Simulation summary

formula & space group & system & method & result \\
\hline
rhombohedral ordered Hg0.4Zn0.6S & R3m & ε_[11-20] = +2%, uniaxial & DFT-PBEsol & energy difference ΔE with respect to the unstrained lattice 1.667 meV atom⁻¹; uniaxial tensile stress (negative in compression) 1.238 GPa \\
monoclinic barium aluminum zirconium oxide BaAl2ZrO6 & P2_1/c & +1.2% (001) biaxial strain & MACE-MPA-0 (machine-learned potential) & energy difference ΔE with respect to the unstrained lattice 2.035 meV atom⁻¹; avg. in-plane stress (+ = tension) 1.890 GPa \\
wurtzite-derived BeSiN2 & - & -1% (010) biaxial strain & PET-MAD-S 1.6 (machine-learned potential) & energy difference ΔE with respect to the unstrained lattice 3.068 meV atom⁻¹; avg. in-plane stress (+ = tension) -5.857 GPa \\
tetragonal Mo5Si3 & I4/mcm & +0.75% uniaxial strain along [110] & PET-OMat-S (machine-learned potential) & energy difference ΔE with respect to the unstrained lattice 0.804 meV atom⁻¹; uniaxial tensile stress (negative in compression) 2.418 GPa \\